Crystal; Symmetry; Method; Result
Cu3Si4O10(OH)2; P-1; r²SCAN+U+rVV10; "interlayer sliding barrier 4.97 meV/Å^2; energy barrier for interlayer sliding at the more resistant gap if two exist 4.97 meV/Å^2"
K2La2Se3; R-3m, no. 166; rev-vdW-DF2; "interlayer sliding barrier 0.28 meV/Å^2; energy barrier for interlayer sliding at the more resistant gap if two exist 0.28 meV/Å^2"
pyrochroite Mn(OH)2; -; r2SCAN meta-GGA; "interlayer sliding barrier 9.15 meV/Å^2; energy barrier for interlayer sliding at the more resistant gap if two exist 9.15 meV/Å^2"
CrOF; P-3, no. 147; r²SCAN+U+rVV10; interlayer sliding barrier 2.04 meV/Å^2